{"formula": "Ba2Nb2O5", "sg": "Cmmm", "xc": "r2SCAN", "total spin moment [μB/formula unit]": 0.00}
{"formula": "Hg2I2Te", "sg": "#198", "xc": "r2SCAN+rVV10", "magnetic moment per formula unit [μB]": 0.00}
{"formula": "Ca2FeO6Os", "sg": "#11", "xc": "r2SCAN+U", "net magnetic moment [μB per formula unit]": 0.00}
{"formula": "IrLaMgSi2", "sg": "#129", "xc": "PBE", "net magnetic moment [μB per formula unit]": 0.00}
{"formula": "MnRh2Zn", "sg": "P4/mmm", "xc": "r2SCAN", "magnetic moment per formula unit [μB]": 0.00}
{"formula": "Mg9Sc11Zn4", "sg": "#65", "xc": "r2SCAN", "total magnetic moment [μB per formula unit]": 0.09}
{"formula": "Br6Rb2Ru", "sg": "#225", "xc": "r2SCAN", "remark": "other calculations of this phase find no net moment", "net moment [μB/formula unit]": 2.00}
{"formula": "Al3Fe2ScTi2", "sg": "#99", "xc": "PBE", "net magnetic moment [μB per formula unit]": 0.22}
{"formula": "NaSr2ReO6", "sg": "P21/c", "xc": "r2SCAN", "magnetic moment [μB/formula unit]": 0.00}
{"formula": "Ir3La", "sg": "#166", "xc": "rev-vdW-DF2", "total spin moment per formula unit [μB]": 0.00}
{"formula": "Au2Hf3Os2", "sg": "#123", "xc": "r2SCAN", "remark": "the magnetic order is undecided", "magnetic moment [μB/formula unit]": 0.15}
{"formula": "Cu23O12", "sg": "#164", "xc": "r2SCAN+U+rVV10", "remark": "the magnetic order is undecided", "net magnetic moment [μB/formula unit]": 0.93}
{"formula": "O7Sr3Zr2", "sg": "#36", "xc": "r2SCAN", "magnetic moment [μB per formula unit]": 0.00}
{"formula": "CrNiPPt4", "sg": "#123", "xc": "r2SCAN", "remark": "another spin order may be lower", "total spin moment [μB/formula unit]": 3.28}
{"formula": "Cs2Cu3F12Zr", "sg": "#166", "xc": "r2SCAN", "net magnetisation per formula unit [μB]": 1.00}
{"formula": "Cd3MnS4", "sg": "Pmm2", "xc": "PBE", "magnetic moment per formula unit [μB]": 0.00}
{"formula": "CrHo2O6", "sg": "#15", "xc": "r2SCAN", "remark": "4f moments left out", "magnetic moment [μB per formula unit]": 0.00}
{"formula": "CoSe", "sg": "P-3m1", "xc": "r2SCAN+rVV10", "remark": "the magnetic order is undecided", "total spin moment [μB per formula unit]": 0.00}
{"formula": "Fe5ScTa4", "sg": "#123", "xc": "PBEsol", "remark": "other calculations of this phase find no net moment", "net magnetic moment [μB/formula unit]": 2.75}
{"formula": "Co2GePd2Si", "sg": "#99", "xc": "r2SCAN", "remark": "another spin order may be lower", "total spin moment per formula unit [μB]": 2.41}
{"formula": "CaLaMgO6Sb", "sg": "#4", "xc": "r2SCAN", "magnetic moment per formula unit [μB]": 0.00}
{"formula": "Li2Ni3Si", "sg": "#212", "xc": "PBE", "magnetic moment [μB/formula unit]": 0.00}
{"formula": "Co3NbSi2", "sg": "#123", "xc": "GAM", "remark": "another spin order may be lower", "total magnetic moment per formula unit [μB]": 1.11}
{"formula": "Li2PtZr", "sg": "#216", "xc": "PBE", "total magnetic moment [μB/formula unit]": 0.00}